First-principles data

r²SCAN predicts that AuGaO2 (space group R-3m, rhombohedral) has an E_f of -1.33 eV/atom. r²SCAN gives pyrite-type MgF2 an E_f of -3.78 eV/atom. Experiment gives MgF2 (P42/mnm) a formation enthalpy of -263.5 kcal/mol, or -3.809 eV/atom (single crystal, 298 K). r²SCAN predicts that a configurationally random alloy of Zr1.875Rh1.125N4 (space group Pnma, orthorhombic) has an E_f of -0.78 eV/atom. PBEsol gives Sc2RuCu2 (space group I4/mmm, tetragonal) an E_f of -0.41 eV/atom.